formula	space group	method	result
chalcopyrite copper indium telluride	-	r2SCAN+rVV10	magnitude of the In quadrupole coupling constant 13.7 MHz; highest-frequency In NQR line 2.28 MHz; V_zz(Te) -24.6 ×10²¹ V/m²; (V_xx − V_yy)/V_zz at the Te site 0.55
ZnGeO3	Pnma	r²SCAN	magnitude of the Ge quadrupole coupling constant 15.7 MHz; highest-frequency Ge NQR line 2.42 MHz
NiRuS₄	P2₁/c, #14	r²SCAN	magnitude of the Ru quadrupole coupling constant 42.7 MHz; highest-frequency Ru NQR line 12.7 MHz
Cs₂SnI₂Cl₄	I4/mmm, #139	r2SCAN+rVV10	magnitude of the Cl quadrupole coupling constant 31.1 MHz; highest-frequency Cl NQR line 15.6 MHz
MgNiSb	Pnma, #62	r²SCAN	magnitude of the Ni quadrupole coupling constant 6.42 MHz; highest-frequency Ni NQR line 3.36 MHz; V_zz(Sb) -4.18 ×10²¹ V/m²; (V_xx − V_yy)/V_zz at the Sb site 0.23; magnitude of the Sb quadrupole coupling constant 54.8 MHz; highest-frequency Sb NQR line 16.3 MHz
BrCl (bromine monochloride)	Cmcm, #63	r2SCAN+rVV10	magnitude of the Cl quadrupole coupling constant 51.3 MHz; highest-frequency Cl NQR line 27.0 MHz
TiVCr	Cmcm, #63	r²SCAN	magnitude of the V quadrupole coupling constant 0.509 MHz; highest-frequency V NQR line 0.101 MHz; V_zz(Cr) -0.84 ×10²¹ V/m²; (V_xx − V_yy)/V_zz at the Cr site 0.38; magnitude of the Cr quadrupole coupling constant 3.04 MHz; highest-frequency Cr NQR line 1.55 MHz
γ-ammonium bromide	-	r2SCAN+rVV10	magnitude of the H quadrupole coupling constant 0.196 MHz; highest-frequency H NQR line 0.147 MHz; V_zz(Br) -0.91 ×10²¹ V/m²; (V_xx − V_yy)/V_zz at the Br site 0.00; magnitude of the Br quadrupole coupling constant 6.76 MHz; highest-frequency Br NQR line 3.38 MHz
ZrOSe	P2₁3, #198	r²SCAN	magnitude of the O quadrupole coupling constant 1.92 MHz; highest-frequency O NQR line 0.576 MHz; V_zz(Se) -4.81 ×10²¹ V/m²; (V_xx − V_yy)/V_zz at the Se site 0.00
Sr₃MnN₃	P6₃/m, #176	r²SCAN	magnitude of the Mn quadrupole coupling constant 13.1 MHz; highest-frequency Mn NQR line 3.94 MHz; V_zz(N) 0.90 ×10²¹ V/m²; (V_xx − V_yy)/V_zz at the N site 0.88; magnitude of the N quadrupole coupling constant 0.445 MHz; highest-frequency N NQR line 0.432 MHz
Na₂Ti₂Sb₂O	I4/mmm, #139	r²SCAN	magnitude of the Ti quadrupole coupling constant 29.1 MHz; highest-frequency Ti NQR line 6.17 MHz; V_zz(Sb) -5.06 ×10²¹ V/m²; (V_xx − V_yy)/V_zz at the Sb site 0.01; magnitude of the Sb quadrupole coupling constant 66.5 MHz; highest-frequency Sb NQR line 19.9 MHz
ThV₄O₁₂	I4₁/acd, #142	r²SCAN	magnitude of the V quadrupole coupling constant 3.56 MHz; highest-frequency V NQR line 0.733 MHz
CsLiReBr₆	P-31c, #163	r2SCAN+rVV10	magnitude of the Li quadrupole coupling constant 0.011 MHz; highest-frequency Li NQR line 0.005 MHz; V_zz(Re) 0.20 ×10²¹ V/m²; (V_xx − V_yy)/V_zz at the Re site 0.65; magnitude of the Re quadrupole coupling constant 9.54 MHz; highest-frequency Re NQR line 2.67 MHz
ordered CdTe₀.₅S₀.₅	P-4m2, #115	r2SCAN+rVV10	magnitude of the S quadrupole coupling constant 6.02 MHz; highest-frequency S NQR line 3.01 MHz
LiLaNp₂O₈	Cmmm, #65	r2SCAN+U	magnitude of the La quadrupole coupling constant 47.9 MHz; highest-frequency La NQR line 10.1 MHz
La₂ScRh₄Ga₃	P-4m2, #115	r²SCAN	magnitude of the Sc quadrupole coupling constant 12.3 MHz; highest-frequency Sc NQR line 2.64 MHz
HfCu₉In₂	R-3m, #166	r²SCAN	magnitude of the In quadrupole coupling constant 13.9 MHz; highest-frequency In NQR line 2.32 MHz
La₂Zn₂Al₃	C2/m, #12	r²SCAN	magnitude of the Zn quadrupole coupling constant 8.36 MHz; highest-frequency Zn NQR line 2.25 MHz
SrCaMgSbAs	Cmc2₁, #36	r2SCAN+rVV10	magnitude of the As quadrupole coupling constant 36.4 MHz; highest-frequency As NQR line 18.9 MHz
Sc₄GeSbSe₂	P2/m, #10	r²SCAN	magnitude of the Sb quadrupole coupling constant 15.4 MHz; highest-frequency Sb NQR line 4.32 MHz
Nb4VSi3	I4/mcm	r²SCAN	magnitude of the V quadrupole coupling constant 5.39 MHz; highest-frequency V NQR line 1.16 MHz
SrAlSi	P-6m2	r²SCAN	magnitude of the Al quadrupole coupling constant 2.29 MHz; highest-frequency Al NQR line 0.686 MHz; V_zz(Si) 0.11 ×10²¹ V/m²; (V_xx − V_yy)/V_zz at the Si site 0.00
MoAl	P4/nmm, #129	r²SCAN	magnitude of the Al quadrupole coupling constant 6.48 MHz; highest-frequency Al NQR line 1.94 MHz
GdRu₂Si₂	I4/mmm, #139	r²SCAN	magnitude of the Ru quadrupole coupling constant 69.2 MHz; highest-frequency Ru NQR line 20.8 MHz; V_zz(Si) 2.43 ×10²¹ V/m²; (V_xx − V_yy)/V_zz at the Si site 0.00